MoVKCl6 in No. 1 | r²SCAN+U+rVV10 | magnetic moment per atom 0.67 μ_B/atom
SnYLuC in No. 186 | r²SCAN | magnetic moment per atom 0.00 μ_B/atom